Computed values

When Zn2PBr [P3m1] is calculated with DFT (LDA), the unit-cell volume (4 atoms) is 89.10 Å³. When SnS [Pm-3m] is calculated with PET-MAD-S 1.6 (machine-learned potential), the volume of the conventional unit cell is 43.89 Å³ and the number of atoms in the cell is 2. We ran PET-MAD-S 1.6 (machine-learned potential) on Hf5Au [Cmmm] (remark: doubtful: it relaxed to a cell whose proportions differ from the given one's by over 8%) and found that its conventional cell volume (Z = 2) is 248.5 Å³. We ran r2SCAN+rVV10 on ZrRuAs [P-62m] and found that its cell volume (Z = 3) is 146.5 Å³.